Computed values

- K3La3US8 (R-3m): r²SCAN+rVV10 E$_{hull}$ 40 meV/atom, atomisation energy per atom 5.18 eV per atom, D$_{calc}$ 3.78 g/cm³, ΔH$_f$ (incl. SOC) -2.107 eV per atom
- Zr$_3$Sn (Pmmn): r²SCAN distance between nearest zirconium atoms 3.04 Å, d$_{NN}$(Zr–Sn) 3.06 Å